r2SCAN run on orthorhombic ScTi4N6 (No. 63) finished: conventional cell volume (Z = 4) = 443.5 Å³
PBEsol run on Zn6As2PBr3 (P1) finished: unit-cell volume (Z = 1) = 262.3 Å³
r2SCAN+rVV10 run on monoclinic Pt2SnVSe6 (No. 11) finished: conventional cell volume = 886.8 Å³, number of formula units Z = 4, volume per atom = 22.17 Å³
r2SCAN run on tetragonal Ti6Sn2O (No. 139) finished: unit cell volume (Z = 2) = 291.6 Å³